Computed values

CaBiO2Cl in P21/m by DFT-r2SCAN => volume 20 A^3/atom
pyrochlore Y$_2$Ru$_2$O$_7$, interstitial S by DFT-r2SCAN => binding energy of a single interstitial S atom -3.45 eV, relaxation volume Ω$_{rel}$ of an interstitial sulfur atom 9.9 Å³, change in total magnetic moment of the cell on adding one S atom 0.00 μB
Cr2Ru3Rh4 in P-1 by DFT-r2SCAN => Cr 3d partial density of states at the Fermi level per eV per Cr atom 0.79, Ru 4d partial density of states at the Fermi level per eV per Ru atom 0.89, Rh 4d partial density of states at the Fermi level per eV per Rh atom 0.79
VCu2 in Immm by WC => theoretical VBM–CBM gap 0.0 eV
NaSnMoF$_6$ (sodium tin molybdenum fluoride) in No. 163 by r2SCAN+U => in-plane (ab) hole effective mass 2.0 mₑ, c-axis hole mass m$_h$,c 1.5 mₑ
In$_4$SbTe$_3$ in No. 139 by PET-OMAD-S (machine-learned potential) => volume 29 A^3/atom
AgSbAsO6 in C2/c by DFT-r2SCAN => hull distance 33 meV/atom, cohesive energy (E$_{coh}$) 3.92 eV/atom, crystallographic density D$_x$ 6.18 g/cc, formation enthalpy with spin-orbit coupling -1.101 eV/atom
Ba$_5$Ga$_5$Ge (barium gallium germanide) in No. 187 by DFT-r2SCAN => volume-normalized absorption cross section of a small nanosphere in water (400–700 nm) 14 μm²/μm³, volume-normalized absorption cross section of a small nanosphere in water (700–1350 nm) 4.6 μm²/μm³
Pb$_2$HfTiO$_6$ (lead hafnium titanium oxide) in No. 8, neutral missing O atom (site 2 of 4), 30-atom cell, from the pure elements by DFT-r2SCAN => energy of formation 5.5 eV
Mg$_2$ZnN$_2$ (magnesium zinc nitride) in No. 139 by DFT-PBEsol => enthalpy of formation -0.6 eV/atom
Rb3KZn2Sn2 in Pm by DFT-r2SCAN => hole effective mass at 15° from [10$\bar{1}$] 0.83 mₑ, effective mass of holes in the b direction 1.1 mₑ, hole effective mass at 17° from [101] 3.7 mₑ
ZnCoP2O7 in P21/c by r2SCAN+U => rms vibrational amplitude of zinc along a single axis at T = 298 K 0.084 Å, rms vibrational amplitude of cobalt along a single axis at T = 298 K 0.077 Å, rms vibrational amplitude of phosphorus along a single axis at T = 298 K 0.066 Å, rms vibrational amplitude of oxygen along a single axis at T = 298 K 0.091 Å
Pd-Ni compound Pd$_2$Ni in No. 139 by DFT-HSE06 => theoretical VBM–CBM gap 0.0 eV
Hf2NiCu3Al2 in P3m1 by DFT-PBEsol => bulk modulus K 152 GPa
CuMnSbS$_4$ in No. 74 by DFT-r2SCAN => bulk modulus K 76 GPa
C$_6$H$_{13}$N$_3$O$_{11}$P$_2$Zn$_2$ in No. 2 by DFT-HSE06 => theoretical E$_g$^dir 6.09 eV, theoretical band gap including spin-orbit coupling 6.08 eV